Computed values

Q: What does r2SCAN+U give for Mg₁₄ZnNiO₁₆ (P4/mmm, no. 123)?
A: The bulk over shear modulus is 1.33, the longitudinal sound speed is 9.24 km/s, the transverse sound speed is 5.66 km/s, the mean sound speed is 6.25 km/s, the Debye temperature is 885 K and the minimum lattice thermal conductivity is 2.6 W/(m K).

Task: estimate the r2SCAN result for Nd2Mo4O15 (P-1).
Answer: mean electron mass 27.00 electron masses

Task: estimate the PET-OMat-S (machine-learned potential) result for Hf₆ZnAl₅ (Cmmm, no. 65) (remark: without LO-TO splitting).
Answer: top optical phonon 300 cm⁻¹

Q: What does HSE06 give for double perovskite Ba₂LuNbO₆?
A: The computed band gap is 4.53 eV.

Q: What does HSE06 with r2SCAN's spin-orbit shift give for a HfSSe/WSi₂N₄ van der Waals heterostructure?
A: The computed lower sheet's gap is 2.730 eV and the computed upper sheet's gap is 1.411 eV.

Q: What does r2SCAN+rVV10 give for C₉H₈Br₂O₃ (P2₁, no. 4)?
A: The electron mass (along b) is 2.4 m_e and the electron mass (along a) is 2.9 m_e.

Task: estimate the G0W0@r2SCAN result for ZrBi2 (Pnnm).
Answer: lifetime of electrons at 2 eV by G0W0 8.8 fs, inelastic mean free path of electrons at 2 eV by G0W0 1.66 nm, inelastic mean free path of electrons at 5 eV by G0W0 0.4 nm, lifetime of holes at 2 eV by G0W0 10.4 fs and inelastic mean free path of holes at 2 eV by G0W0 2.9 nm

Task: estimate the r2SCAN+U with independent particles and r2SCAN+U's gap result for LiYVWO₆ (P4₂/n, no. 86).
Answer: spread of the onset of absorption between polarisations 0.06 eV, electronic permittivity by independent particles 6.15, absorption coefficient at 589 nm 8.85 per μm and limiting solar efficiency of a film 30 nm thick 10.5 %